Calculated properties

According to HSE06, Cs$_{3}$AsS$_{4}$ [I$\bar{4}$3m, no. 217] has a conventional cell volume of 601.2 Å³ and a number of formula units Z of 2. According to mBEEF, MoSi2-type Au$_{2}$Al has a cell volume V of 95.32 Å³ and a number of formula units Z of 2.